First-principles data

According to DFT-r2SCAN, cubic Zn3BeSe4 (P-43m) has a band gap's slope at 300 K (by thermal expansion) of -0.11 meV/K, a band gap's zero point shift (by thermal expansion) of -27 meV and a band gap's shift at 300 K (by thermal expansion) of -47 meV.
At the DFT-r2SCAN level, tetragonal BeCdGe2As4 (I-4) shows a band gap's slope at 300 K (by thermal expansion) of -0.04 meV/K, a band gap's zero point shift (by thermal expansion) of -8 meV and a band gap's shift at 300 K (by thermal expansion) of -14 meV.
At the DFT-r2SCAN level, tetragonal MgGa2SiN4 (I-42m) shows a band gap's slope at 300 K (by vibrations at a fixed lattice) of -0.41 meV/K, a band gap's zero point shift (by vibrations at a fixed lattice) of -289 meV and a band gap's shift at 300 K (by vibrations at a fixed lattice) of -350 meV.
At the DFT-r2SCAN level, chalcopyrite ZnSnAs2 (I-42d) shows a band gap's slope at 300 K (by thermal expansion) of -0.10 meV/K, a band gap's zero point shift (by thermal expansion) of -19 meV and a band gap's shift at 300 K (by thermal expansion) of -38 meV.
At the DFT-r2SCAN level, cubic ordered Cd0.25Zn0.75Se (P-43m) shows a band gap's slope at 300 K (by vibrations at a fixed lattice) of -0.30 meV/K, a band gap's zero point shift (by vibrations at a fixed lattice) of -57 meV and a band gap's shift at 300 K (by vibrations at a fixed lattice) of -123 meV.
According to DFT-r2SCAN, HgCdTe2 (P-4m2) has a band gap's slope at 300 K (by vibrations at a fixed lattice) of 0.11 meV/K, a band gap's zero point shift (by vibrations at a fixed lattice) of -15 meV and a band gap's shift at 300 K (by vibrations at a fixed lattice) of 31 meV.
At the DFT-r2SCAN level, orthorhombic Cu2CdSiTe2Se2 (Fmm2) shows a band gap's slope at 300 K of -0.21 meV/K, a band gap's zero point shift of -40 meV, a band gap's shift at 300 K of -82 meV, a band gap's change from 0 to 300 K of -42 meV and a mean electronic permittivity of 9.70.